DFT results

Crystal  Space group  Method  Result
VPtS3Se  #156  r²SCAN+D3(BJ)  cell volume 115.1 Å³; number of atoms in the cell 6
LiNiAlGe  #216  r2SCAN  cell volume 200.6 Å³; number of formula units Z 4; volume per atom 12.54 Å³